crystal & space group & theory & result \\
\hline
InMg$_2$Sr$_3$ & P$\bar{3}$m1, #164 & r2SCAN & unit-cell volume 422.3 Å³; number of atoms in the cell 12 \\
BeHfSi & P6$_3$/mmc, #194 & PBE & unit cell volume (6 atoms) 84.96 Å³; volume per atom 14.16 Å³ \\
L12 Pt$_3$V & - & r2SCAN+rVV10 & cell volume V (4 atoms) 58.97 Å³; volume per atom 14.74 Å³ \\
VTiC$_2$ & Pmmn, #59 & PBEsol & cell volume V (8 atoms) 74.16 Å³ \\
BiLa$_3$O$_6$ & Ia$\bar{3}$, #206 & r2SCAN & cell volume 1449 Å³; number of formula units Z 8; volume per atom 18.11 Å³ \\
Cu$_4$CdMg$_3$O$_8$ & Pm, #6 & PBEsol & unit cell volume 191.4 Å³; number of formula units Z 1 \\
ZnMg$_5$S$_6$ & Cmmm, #65 & PBEsol & conventional cell volume 410.6 Å³; number of atoms in the cell 24 \\
In$_4$Mg$_3$Sr$_2$ & Cmce, #64 & r2SCAN & unit cell volume (Z = 4) 1002 Å³ \\
Sc2Zn2Sn & C2/m & LDA & unit cell volume (Z = 2) 179.9 Å³ \\
ZnCdTeSe & R3m, #160 & HSE06+D3 & conventional cell volume (hexagonal axes) 331.1 Å³; number of atoms in the cell 12; volume per atom 27.59 Å³ \\
GaIn$_3$Sb$_4$ & P$\bar{4}$3m, #215 & r2SCAN+rVV10 & unit cell volume 264.3 Å³; number of formula units Z 1 \\
GaTlF$_4$ & P4/mbm, #127 & r2SCAN & cell volume 176.4 Å³; number of formula units Z 2; volume per atom 14.70 Å³ \\
EuS & Fm$\bar{3}$m, #225 & MACE-MPA-0 (machine-learned potential) & unit cell volume (8 atoms) 201.0 Å³; volume per atom 25.12 Å³ \\
NiSrBN & P4/nmm, #129 & r2SCAN & conventional cell volume 105.2 Å³; number of atoms in the cell 8 \\
SnBa$_4$SiS$_8$ & Pm, #6 & r2SCAN+rVV10 & unit cell volume (14 atoms) 391.7 Å³; volume per atom 27.98 Å³ \\
Hf$_4$Te$_3$Se & C2, #5 & r2SCAN & cell volume V (16 atoms) 360.2 Å³ \\